Calculated properties

At the TASK level, Lu3ScTe3O4 (Amm2) shows a computed band gap of 0.0 eV.
According to HSE06+D3, BaZnCl4 (Pnna) has a computed band gap of 6.3 eV.
At the LC-ωPBE level, orthorhombic RbY(TeO3)2 (Pnma, orthorhombic) (on the r2SCAN structure) shows a computed band gap of 9.4 eV.
At the DFT-r2SCAN level, orthorhombic Cr2C (Pnnm, orthorhombic) shows a computed band gap of 0.0 eV.
At the DFT-r2SCAN level, orthorhombic Ho3WB7 (Cmcm, orthorhombic) (remark: 4f levels left out) shows a computed band gap of 0.0 eV.
According to DFT-HSE06, orthorhombic Au2CdGeSe4 (Amm2, orthorhombic) has a computed band gap of 0.0 eV.
According to DFT-HSE06, monoclinic CsRbCdPb (P2_1/m, monoclinic) has a computed band gap of 0.5 eV.
At the r²SCAN+rVV10 level, triclinic C24H26O6S2 (P-1, triclinic) shows a computed band gap of 3.0 eV.